First-principles data

crystal & symmetry & system & method & unrelaxed formation energy [eV] & change of net moment [μB] \\
\hline
La$_2$Rh$_3$Si$_5$ & No. 72 & neutral Si vacancy, 4b lattice site, (x, y, z) = (0.5, 0, 0.25), Si-rich chemical potential limit & DFT (r2SCAN) & 1.96 & 0.0 \\
Sn$_5$O$_6$ & No. 14 & neutral O vacancy, 4e (0.46, 0.19, 0.13), O-rich environment & r²SCAN+rVV10 & 4.28 & 0.0 \\